DFT results

rhombohedral Mo3WZr2 (R-3m) by r²SCAN → formation energy relative to the convex hull 3 meV atom⁻¹, cohesive energy per atom 6.17 eV per atom, DOS at the Fermi level 0.48 per eV per atom, bare Sommerfeld coefficient 6.84 mJ/(mol K²), density ρ 9.88 g/cm3, ΔEf with SOC -0.123 eV per atom
orthorhombic Ag2Au9La3 (Immm) by r²SCAN → formation energy relative to the convex hull 45 meV atom⁻¹, cohesive energy per atom 4.07 eV per atom, DOS at the Fermi level 0.42 per eV per atom, bare Sommerfeld coefficient 14.0 mJ/(mol K²), density ρ 12.96 g/cm3, ΔEf with SOC -0.627 eV per atom
orthorhombic Br7Pu2Tl2 (Cmmm) by r2SCAN+rVV10 → formation energy relative to the convex hull 43 meV atom⁻¹, cohesive energy per atom 3.61 eV per atom, DOS at the Fermi level 0.74 per eV per atom, bare Sommerfeld coefficient 19.1 mJ/(mol K²), density ρ 6.43 g/cm3, ΔEf with SOC -1.487 eV per atom
monoclinic As4Ca2ScZr (P2/m) by r²SCAN → formation energy relative to the convex hull 45 meV atom⁻¹, cohesive energy per atom 4.55 eV per atom, DOS at the Fermi level 0.29 per eV per atom, bare Sommerfeld coefficient 5.44 mJ/(mol K²), density ρ 4.61 g/cm3